MgGaAlSe2STe in P1, no. 1 was studied in PBEsol, where its cell volume (Z = 1) equals 180.3 Å³. Mg2Ta2Mo3N8 in Cmc21, no. 36 was studied in PBEsol, where its cell volume (Z = 4) equals 615.0 Å³ and its volume per atom equals 10.25 Å³. Within EAM (force field), Fe4Pd5 in I4/mmm is found to have a cell volume of 242.0 Å³ and a number of formula units Z of 2. Within r²SCAN+rVV10, PtAsSe4 in C2/m, no. 12 is found to have a cell volume of 266.2 Å³ and a number of atoms in the cell of 12.